DFT results

bilayer with MgI2 on top of WTeSe / HSE06 with r2SCAN's spin-orbit shift / computed bandgap of the bottom layer 1.49 eV / computed bandgap of the top layer 4.25 eV
HfNbAs (Pnma) / DFT-r2SCAN / enthalpy of formation -0.89 eV per atom
K3Y2NpS6 (No. 12) / r2SCAN+rVV10 shifted to the HSE06 gap / RI (long-wavelength limit) 2.18 / electronic part of the relative permittivity (εel) 4.77 / n at 589 nm 2.42 / long-wavelength refractive-index anisotropy 0.196 / Δn(589 nm) 0.483 / optical absorption edge at 1 μm⁻¹ (direct transitions only) 2.17 eV
LiP5 (Pna21) / HSE06+SOC / σ/τ at zero doping and T = 900 K 5.6e-05 ×10¹⁸ per Ω m s
Sr2Pb2CuFeO6 (No. 30) / r2SCAN+U / modulus of rigidity (G) 34.9 GPa / tensile modulus 91.9 GPa / Poisson coefficient 0.32 / theoretical density 7.17 g/cm3 / bulk modulus B 82.8 GPa / universal anisotropy index (5G_V/GR + KV/KR − 6) 0.91
BaYMn2S5 (No. 123) / DFT-r2SCAN / PDOS(EF) of barium 5d orbitals per eV per atom of Ba 0.008 / PDOS(EF) of yttrium 4d orbitals per eV per atom of Y 0.010 / PDOS(EF) of manganese 3d orbitals per eV per atom of Mn 0.14 / PDOS(EF) of sulfur 3p orbitals per eV per atom of S 0.090
Ag2InBS4 (I-4), Ag vacancy, site 2c at 0 0.5 0.25, in the growth that favours it most / r2SCAN with HSE06 band edges / formation energy for EF in the middle of the band gap 0.09 eV
Dy5Tc2O12 (No. 12) / r2SCAN shifted to the HSE06 gap (remark: 4f levels left out) / computed energy difference ΔE (absorption onset minus band gap) 0.11 eV / optical absorption edge at 10 μm⁻¹ (direct transitions only) 1.31 eV / direct optical absorption coefficient α at λ = 589 nm 0.00 per μm / ideal solar conversion efficiency of a 0.5 micron thick PV cell without phonon-assisted absorption 16.4 %
B5P3AsSb (R3m), +5.4% shear strain between [1-100] and [0001] / DFT-HSE06 / strain energy 14.86 meV atom⁻¹ / shearing stress (τ) 6.635 GPa
ordered Ge0.25Si0.75 (No. 122) / SCAN / average volume per atom 20.7 A^3/atom
Ba2CeThN4 (P2/m) / r2SCAN shifted to the HSE06 gap / computed energy difference ΔE (absorption onset minus band gap) 0.35 eV / optical absorption edge at 10 μm⁻¹ (direct transitions only) 1.89 eV / direct optical absorption coefficient α at λ = 589 nm 12 per μm / ideal solar conversion efficiency of a 0.5 micron thick PV cell without phonon-assisted absorption 23.3 %
Ba2BiTaO6 (No. 148) / MACE-MPA-0 (machine-learned potential) / enthalpy of formation -2.70 eV per atom
La4Rh7Bi6 (No. 229) / DFT-r2SCAN / free-carrier plasma frequency 2.5 eV / RMS Fermi speed 0.31 ×10⁶ m/s / logarithmic average phonon frequency ω_log 9.1 meV / α²F(ω)/ω-weighted RMS phonon energy 11 meV / EPC constant λ × second moment of the phonon energy ⟨ω²⟩ 60 meV² / phonon energy ħω where cumulative λ(ω) reaches λ/2 8.5 meV
Li2CaRuF8 (No. 65) / DFT-HSE06 / computed VBM–CBM gap 2.99 eV
FeCoB (No. 51) / DFT-r2SCAN / saturation magnetisation μ_0M_s 1.71 T / Fermi-level spin polarization -64 %
Rb2LiPS4 (Fddd) / r2SCAN+rVV10 / electron effective mass along a 1.6 m_0 / conduction-band effective mass along c 3.2 m_0 / effective electron mass in the b direction 9.3 m_0